Q: What does DFT (r2SCAN) give for Mg2BaSi2 (No. 139)?
A: The worst-axis resistivity scaling figure of merit ρ0 × λ is 77.4 ×10⁻¹⁶ Ω m².

Task: estimate the DFT (r2SCAN) result for CuPt12Mg3 (No. 123).
Answer: worst-axis resistivity scaling figure of merit ρ0 × λ 9.37 ×10⁻¹⁶ Ω m²